r²SCAN+rVV10 run on 6R-TaS2 in R3m finished: linear strain along a (%) per 1% increase in volume = 0.12, percent c-axis strain at 1% volumetric strain = 0.76
r²SCAN run on rhombohedral Mg3Co7B2 in R-3m finished: distance between the nearest cobalt and boron atoms = 2.02 Å, nearest-neighbour Co–Co distance = 2.42 Å, distance between the nearest magnesium and cobalt atoms = 2.79 Å, distance between the nearest magnesium and boron atoms = 2.85 Å
r²SCAN run on tetragonal CuMnFeTe4 in P4122 finished: magnitude of the Mn spin magnetic moment with spin-orbit coupling = 3.91 μ_B, magnitude of the Fe spin magnetic moment with spin-orbit coupling = 2.82 μ_B, net μ_spin (SOC) = 6.17 μB per formula unit
r²SCAN run on tetragonal HfZrPdAu in P4mm finished: computed energy band gap = 0.00 eV
r²SCAN run on monoclinic IrPTe in P21/c, at a temperature of 600 K finished: median mean free path (MFP) of heat-conducting phonons = 64 nm, median heat-carrier speed = 2.4 km s⁻¹, τ_median of heat-conducting phonons = 28 ps
r²SCAN run on tetragonal SrPd2Ge2 in I4/mmm finished: root-mean-square displacement of Sr along one axis at 0 K = 0.043 Å, root-mean-square displacement of Pd along one axis at 0 K = 0.044 Å, root-mean-square displacement of Ge along one axis at 0 K = 0.044 Å
r²SCAN run on orthorhombic Na2Cd2F7 in Cmmm finished: DOS(EF) = 0.67 per eV per atom
r²SCAN run on orthorhombic Y2Sc5Ni3 in Cmc21 finished: DOS(EF) = 0.96 per eV per atom
r²SCAN+rVV10 run on Mo2TeS3 in P3m1 finished: enthalpy of formation = -0.77 eV atom⁻¹
r²SCAN run on orthorhombic Rb2MgO2 in Ibam finished: computed smallest direct gap = 3.56 eV
r²SCAN run on orthorhombic Ta2Ru3Pd3 in Pmmm finished: tantalum electric field gradient (Vzz) = 2.33 ×10²¹ V/m², ηQ(Ta) = 0.75, Ta NQCC (absolute value) = 179 MHz, position of the highest-frequency peak in the tantalum NQR spectrum = 36.0 MHz
r²SCAN run on tetragonal TiNbC2 in P4/mmm finished: atomic volume = 10.7 Å³/atom
r²SCAN run on AgHg2AlTe4 in I-42m finished: high-frequency dielectric constant ε∞ (r2SCAN) = 10.51
r²SCAN run on orthorhombic CaAg in Pnma finished: stiffness coefficient c11 = 48.7 GPa, stiffness coefficient c12 = 33.2 GPa, stiffness coefficient c13 = 25.9 GPa, stiffness coefficient c22 = 61.5 GPa, stiffness coefficient c23 = 33.9 GPa, stiffness coefficient c33 = 58.5 GPa
r²SCAN+rVV10 run on orthorhombic Cs3Cu2Cl5 in Pnma finished: self-trapped hole (STH) binding energy = 0.61 eV, self-trapped hole level depth = 1.29 eV
r²SCAN run on tetragonal Nb8Ru in I4/mmm finished: Bader volume averaged over Nb sites = 17.1 Å3, Bader volume averaged over Ru sites = 20.1 Å3